{"formula": "MgCo2S4", "sg": "Fd-3m", "case": "at 600 K", "xc": "DFT-r2SCAN", "cubic anharmonic force as a percentage of the harmonic force at classical thermal displacements": 20, "four-phonon share of heat-carrying phonon scattering in per cent": 8, "wave-like tunneling share of κL in percent": 4}
{"formula": "Sm2TiO5", "sg": "Pnma", "case": "at 300 K", "xc": "DFT-r2SCAN", "cubic anharmonic force as a percentage of the harmonic force at classical thermal displacements": 14, "four-phonon share of heat-carrying phonon scattering in per cent": 4, "wave-like tunneling share of κL in percent": 7}
{"formula": "LaAuOSe", "sg": "No. 67", "case": "calculated at 300 K", "xc": "DFT-r2SCAN", "cubic anharmonic force as a percentage of the harmonic force at classical thermal displacements": 19, "four-phonon share of heat-carrying phonon scattering in per cent": 19, "wave-like tunneling share of κL in percent": 4}
{"formula": "AlB2-type VB2", "sg": "P6/mmm", "case": "at 300 K", "xc": "DFT-r2SCAN", "cubic anharmonic force as a percentage of the harmonic force at classical thermal displacements": 13, "four-phonon share of heat-carrying phonon scattering in per cent": 2, "wave-like tunneling share of κL in percent": 0.00}
{"formula": "AgRuTeO₆", "sg": "No. 163", "case": "calculated at 300 K", "xc": "DFT-r2SCAN", "cubic anharmonic force as a percentage of the harmonic force at classical thermal displacements": 15, "four-phonon share of heat-carrying phonon scattering in per cent": 16, "wave-like tunneling share of κL in percent": 4}
{"formula": "SrAl2P2", "sg": "P63/mmc", "case": "at 600 K", "xc": "DFT-r2SCAN", "cubic anharmonic force as a percentage of the harmonic force at classical thermal displacements": 24, "four-phonon share of heat-carrying phonon scattering in per cent": 9, "wave-like tunneling share of κL in percent": 3}
{"formula": "M'-YTaO₄", "sg": "No. 13", "case": "calculated at 300 K", "xc": "DFT-r2SCAN", "cubic anharmonic force as a percentage of the harmonic force at classical thermal displacements": 14, "four-phonon share of heat-carrying phonon scattering in per cent": 4, "wave-like tunneling share of κL in percent": 5}
{"formula": "Mg₃N₂", "sg": "No. 167", "case": "calculated at 600 K", "xc": "DFT-r2SCAN", "cubic anharmonic force as a percentage of the harmonic force at classical thermal displacements": 21, "four-phonon share of heat-carrying phonon scattering in per cent": 7, "wave-like tunneling share of κL in percent": 8}
{"formula": "Ca₆S₅", "sg": "No. 12", "case": "calculated at 600 K", "xc": "r2SCAN+rVV10", "cubic anharmonic force as a percentage of the harmonic force at classical thermal displacements": 25, "four-phonon share of heat-carrying phonon scattering in per cent": 17}
{"formula": "Rb₂Al₂Sb₃", "sg": "No. 12", "case": "calculated at 300 K", "xc": "r2SCAN+rVV10", "cubic anharmonic force as a percentage of the harmonic force at classical thermal displacements": 24, "four-phonon share of heat-carrying phonon scattering in per cent": 14, "wave-like tunneling share of κL in percent": 21}
{"formula": "ZnCoON", "sg": "No. 129", "case": "calculated at 300 K", "xc": "DFT-r2SCAN", "cubic anharmonic force as a percentage of the harmonic force at classical thermal displacements": 20, "four-phonon share of heat-carrying phonon scattering in per cent": 11, "wave-like tunneling share of κL in percent": 1}
{"formula": "Ta₅Ge₃", "sg": "No. 140", "case": "calculated at 600 K", "xc": "DFT-r2SCAN", "cubic anharmonic force as a percentage of the harmonic force at classical thermal displacements": 17, "four-phonon share of heat-carrying phonon scattering in per cent": 11, "wave-like tunneling share of κL in percent": 8}
{"formula": "Zn3Al2Se6", "sg": "R3", "case": "at 600 K", "xc": "DFT-r2SCAN", "cubic anharmonic force as a percentage of the harmonic force at classical thermal displacements": 27, "four-phonon share of heat-carrying phonon scattering in per cent": 16, "wave-like tunneling share of κL in percent": 5}
{"formula": "NbP₄O₁₂", "sg": "No. 15", "case": "calculated at 600 K", "xc": "DFT-r2SCAN", "cubic anharmonic force as a percentage of the harmonic force at classical thermal displacements": 19}
{"formula": "Cs2La2PaSe6", "sg": "C2/m", "case": "at 300 K", "xc": "r2SCAN+rVV10", "cubic anharmonic force as a percentage of the harmonic force at classical thermal displacements": 21, "four-phonon share of heat-carrying phonon scattering in per cent": 7, "wave-like tunneling share of κL in percent": 8}
{"formula": "Ag2TiI6O18", "sg": "R-3", "case": "at 300 K", "xc": "DFT-r2SCAN", "cubic anharmonic force as a percentage of the harmonic force at classical thermal displacements": 16, "four-phonon share of heat-carrying phonon scattering in per cent": 14, "wave-like tunneling share of κL in percent": 49}